Computed values

Calculations on substitutional Pt adjacent to substitutional Te in diamond cubic Si with HSE06 (remark: another spin is within 0.1 eV) yield a net spin moment at charge 0 of 0 Bohr magnetons.

Calculations on a vacancy of O next to a vacancy of Zr in monoclinic ZrO2 (P21/c) with HSE06 (remark: the host may rearrange around v_O–v_Zr(0)) yield a net spin moment at charge 0 of 0 Bohr magnetons.